DFT results

BaCa₂CuMg (P4/mmm)
functional: r²SCAN
formation enthalpy: 0.01 eV atom⁻¹

Al₂Ir₂Y (I4/mmm)
functional: r²SCAN
n(Y 4d) per atom summed over filled states: 1.9
mean energy of the filled yttrium 4d states measured from the Fermi level: -3.05 eV
n(Ir 5d) per atom summed over filled states: 8.2
mean energy of the filled iridium 5d states measured from the Fermi level: -2.88 eV
n(Al 3p) per atom summed over filled states: 2.1
mean energy of the filled aluminum 3p states measured from the Fermi level: -4.02 eV

Sr24Hf3SiO32 (Pm-3m)
functional: r²SCAN
ρ: 5.15 g/cm3
energy above the lowest-energy combination of other phases: 82 meV per atom
atomization energy per atom: 5.73 eV atom⁻¹

Cs2NdSmSe4 (P2/m)
functional: r²SCAN+rVV10
density of states effective mass for electrons: 1.1 m_e
CB effective density of states at 300 K: 3e+19 cm⁻³
ΔE to next CB: 0.00 eV
hole eff. mass: 0.76 m_e
valence band DOS mass: 1.5 m_e
effective density of states in the valence band at 300 K: 4.5e+19 cm⁻³

Cu₂InPt₃ (Cmmm)
functional: r²SCAN
n(Pt 5d) per atom summed over filled states: 9.1
mean energy of the filled platinum 5d states measured from the Fermi level: -3.13 eV
n(Cu 3d) per atom summed over filled states: 9.7
mean energy of the filled copper 3d states measured from the Fermi level: -2.39 eV
n(In 5s) per atom summed over filled states: 1.1
mean energy of the filled indium 5s states measured from the Fermi level: -6.82 eV

CuRbS₄Y₂ (Cmcm), electrons as charge carriers
functional: HSE06 + SOC
S (900 K, doping 1e+18 cm⁻³): -614 uV/K
S (900 K, doping 1e+19 cm⁻³): -417 uV/K
S (900 K, doping 1e+20 cm⁻³): -225 uV/K
S (900 K, doping 1e+21 cm⁻³): -67 uV/K

P63/mmc BN(0001) on Pbcm CaNb2O4(011)
functional: r²SCAN+rVV10 with HSE06 band edges
valence band lineup (BN measured from CaNb₂O₄): -3.38 eV
conduction band lineup (BN measured from CaNb₂O₄): 0.05 eV

NiSi (Pmmn), +3.38% shear strain between [001] and [010]
functional: rev-vdW-DF2
density of states within about 0.2 eV of the Fermi energy: 0.292 states/eV per atom
⟨v_F⟩: 5.742 10⁵ m/s
strain energy E_s: 4.820 meV per atom
shear stress τ: 3.903 GPa